DFT results

We ran r²SCAN+rVV10 on LaCoBe<sub>2</sub> (space group R3m, rhombohedral) and found that its energy above competing phases is 157 meV/atom and its states at Fermi level is 0.65 per eV per atom.
When K2MgCdP2 (space group Ibam) is calculated with r²SCAN+rVV10, the energy above competing phases is -4 meV/atom.
When KPd<sub>3</sub>Bi<sub>4</sub> (space group P-3m1, trigonal) is calculated with r²SCAN, the energy above competing phases is 30 meV/atom and the states at Fermi level is 0.44 per eV per atom.
When Zr6SiSb2 (space group P-62m) is calculated with r²SCAN, the energy above competing phases is -40 meV/atom and the states at Fermi level is 0.31 per eV per atom.
When Fe4RuRh3 (space group Im-3m) is calculated with r²SCAN, the energy above competing phases is 14 meV/atom.
We ran r²SCAN on KCa4(BO3)3 (space group Ama2) and found that its energy above competing phases is -16 meV/atom.
When La<sub>2</sub>BeN<sub>2</sub> (space group I4/mmm, tetragonal) is calculated with r²SCAN+rVV10, the energy above competing phases is 41 meV/atom and the states at Fermi level is 0.45 per eV per atom.
We ran r²SCAN on YTe (space group P6<sub>3</sub>/mmc, hexagonal) and found that its energy above competing phases is 16 meV/atom and its states at Fermi level is 0.62 per eV per atom.
We ran r²SCAN+rVV10 on LiBeB<sub>4</sub>N<sub>5</sub> (space group Cmcm, orthorhombic) and found that its energy above competing phases is 23 meV/atom.
We ran r²SCAN+rVV10 on Cs3CuO3 (space group P63/m) and found that its energy above competing phases is 31 meV/atom.
We ran PBE on NaLa(CO<sub>3</sub>)<sub>2</sub> (space group Pmc2<sub>1</sub>, orthorhombic) and found that its energy above competing phases is -94 meV/atom.
When LiMnRuBr<sub>6</sub> (space group P312, trigonal) is calculated with r²SCAN+U+rVV10, the energy above competing phases is 9 meV/atom.
When PdPbSb (space group F-43m, cubic) is calculated with r²SCAN, the energy above competing phases is 67 meV/atom.
We ran r²SCAN+U+rVV10 on MgTiSeCl3 (space group P3m1) and found that its energy above competing phases is 28 meV/atom.
We ran r²SCAN+U on KNaV2O6 (space group C2) and found that its energy above competing phases is 32 meV/atom.
When PbTeS3 (space group Pnma) is calculated with r²SCAN+rVV10, the energy above competing phases is 12 meV/atom.